HSE06+SOC predicts that electrons in AgCuCdSnSe4 (I-4) has a highest power factor over relaxation time (300 K) of 1.1 ×10¹⁰ W/(m K² s), a highest power factor over relaxation time (600 K) of 4.2 ×10¹⁰ W/(m K² s) and a highest power factor over relaxation time (900 K) of 11 ×10¹⁰ W/(m K² s).
r2SCAN+U gives NbFeMg₂O₆ (R3) a rms displacement along one axis at 298 K (Mg) of 0.073 Å, a rms displacement along one axis at 298 K (Fe) of 0.065 Å, a rms displacement along one axis at 298 K (Nb) of 0.058 Å and a rms displacement along one axis at 298 K (O) of 0.073 Å.
HSE06+SOC gives conduction electrons in ZnCdTeSe (Cc) a Seebeck coefficient at 600 K (doping 1e+18 per cm³) of -309 μV/K and a Seebeck coefficient at 600 K (doping 1e+19 per cm³) of -135 μV/K.
r2SCAN meta-GGA gives Zr₃Rb₂OF₁₂ (R-3m) an energy above hull of 0.0 meV/atom, a cohesive energy of 5.66 eV/atom and a density of 4.43 g/cm³.
r2SCAN meta-GGA predicts that Eu₂Li (I4/mmm) has a states at the Fermi level of 1.12 per eV per atom.
r2SCAN+U gives PuLa₂Rb₂O₆ (C2/m) a sizes of spin moments (with spin-orbit coupling, Pu) of 3.39 μB and a net spin moment (with spin-orbit coupling) of 3.86 μB per formula unit.
r2SCAN meta-GGA gives CsN₃ (R-3m) a volume of 27.8 Å³ per atom.
r2SCAN+rVV10 gives the La₂O₃(0001) (P-3m1)/Si₃N₄(0001) (P6₃/m) interface a work of separation of 3.20 J/m², a shortest distance across of 1.68 Å and an interface dipole of -2.21 eV.